DFT results

Task: estimate the HSE06 hybrid DFT result for Ga2F3 (space group #12).
Answer: minimum first-shell coordination distance d_min of F 1.935 angstrom and distance from F to its farthest first-shell neighbor 2.411 angstrom